Simulation summary

1. Au9Pd3Ba (C2/m): r2SCAN electric field gradient (EFG) Vzz at barium nuclei 1.40 ×10²¹ V/m², Ba quadrupolar asymmetry parameter ηQ 0.72, size of the Ba NMR quadrupolar coupling CQ 8.01 MHz, frequency of the uppermost Ba NQR line 4.33 MHz
2. AgMoO2(PO4) (P21/c), interstitial Ag: r2SCAN with HSE06 band edges number of unpaired electrons in the +1 charge state 0.00, number of unpaired electrons in the 0 charge state 1
3. La2WTe6O18 (P3c1): r2SCAN+rVV10 per-atom electron population of the occupied Te(5s) states 1.4, occupied Te 5s band centre relative to the VBM -8.14 eV, per-atom electron population of the occupied Te(5p) states 1.9, occupied Te 5p band centre relative to the VBM -4.42 eV, per-atom electron population of the occupied O(2p) states 4.9, occupied O 2p band centre relative to the VBM -2.75 eV
4. Au2PdY8 (C2/m): r2SCAN calculated band gap 0.00 eV
5. Ti11Ba4O26 (P1), neutral oxygen vacancy (V_{O}), site 1a at 0.22 0.81 0.15, O-rich: r2SCAN energy of formation 4.02 eV
6. B-Ta2O5 (C2/c), substitutional titanium impurity at the tantalum site (Ti_{Ta}), in the growth that favours it most: r2SCAN with HSE06 band edges formation energy with the Fermi level at midgap 0.57 eV
7. HfCa6O8 (Fm-3m), oxygen vacancy (V_{O}), site 24e at 0.22 0 0, in the growth that favours it most: r2SCAN with HSE06 band edges (remark: further charges may be stable) formation energy at the VBM for charge state +2 -5.68 eV, formation energy at the VBM for charge state +1 -2.93 eV, formation energy at the VBM for charge state 0 1.29 eV
8. CaSc2O4 (Fd-3m), Ca vacancy: r2SCAN with HSE06 band edges ZPL (e⁻ capture at q = -1) 3.93 eV, relaxation energy for electron capture in charge state -1 1.21 eV, mean phonon energy ħω for electron capture at q = -1 60 meV, lower limit of the Huang-Rhys parameter for electron capture at q = -1 20.3, classical barrier for electron capture by multiphonon emission at a center of charge -1 1.52 eV, PL band maximum ħω_max for radiative capture of a CBM electron in charge state -1 2.72 eV
9. Cd2InGaGe2N6 (P1): r2SCAN K0 164 GPa
10. IrB (P63/mmc): r2SCAN average net Bader charge per Ir atom -0.19 e, average net Bader charge per B atom 0.19 e
11. GaHo3S6 (Cmc2_1): r2SCAN dimensionless Fröhlich hole–phonon coupling constant 1.54, E_bind of the hole polaron 56 meV, m_pol (holes) 0.93 m_e, effective longitudinal optical phonon frequency 36 meV
12. HfMg14Ca (P-6m2): r2SCAN ε2^inter(0.5 eV) 176, ε2^inter(0.75 eV) 76, ε2^inter(1 eV) 52, ε2^inter(1.25 eV) 41, ε2^inter(1.5 eV) 30, ε2^inter(2 eV) 16
13. Sc3Au (Immm): r2SCAN DOS at the Fermi level (SOC included) 0.71 per eV per atom
14. MnPO4 (C2/c), at 600 K: r2SCAN+U cutoff frequency for 50% of the phonon heat transport in 100 nm grains 101 cm-1, cutoff frequency for 90% of the phonon heat transport in 100 nm grains 345 cm-1
15. cubic BAs(111)B/cubic BeS(111)A, lattice match 4: r2SCAN+rVV10 work of separation 2.83 J/m^2, shortest nearest-neighbour distance across the interface 2.10 Å
16. MoO3-II (P21/m), +1.5% uniaxial strain along [001], other dimensions held: HSE06+BSE binding energy of the first direct exciton 1.206 eV, energy of the lowest optically active exciton 2.973 eV, n_BSE(589 nm) 2.437 [lab value: unstrained MoO3 (Pnma): refractive index = 2.3]